Q: What does r2SCAN meta-GGA give for SrPt2Au3 (space group P6/mmm)?
A: The unit cell volume is 121.4 Å³ and the number of formula units Z is 1.

Task: estimate the HSE06 hybrid DFT result for Cs2MgI4 (space group I4/mmm).
Answer: cell volume 657.9 Å³ and number of formula units Z 2

Q: What does r2SCAN+rVV10 give for trigonal Br6 Hf1 Li2 (space group P$\bar{3}$1m)?
A: The unit-cell volume is 238.5 Å³ and the number of atoms in the cell is 9.

Q: What does PET-OMat-S (machine-learned potential) give for Ti2CdN (space group Cmcm)?
A: The cell volume is 230.2 Å³ and the number of atoms in the cell is 16.

Q: What does DFT (PBE) give for NaLiTaNbO6 (space group Cm)?
A: The cell volume (20 atoms) is 316.2 Å³.

Task: estimate the r2SCAN meta-GGA result for RbAlBiH (space group P3m1).
Answer: unit cell volume (Z = 1) 112.6 Å³

Q: What does r2SCAN meta-GGA give for tetragonal Al2 Ta1 Ti1 (space group P4/mmm)?
A: The cell volume V is 195.8 Å³ and the number of formula units Z is 3.

Task: estimate the r2SCAN meta-GGA result for orthorhombic La4 Y3 (space group Immm).
Answer: volume of the unit cell 511.6 Å³, number of atoms in the cell 14 and volume per atom 36.54 Å³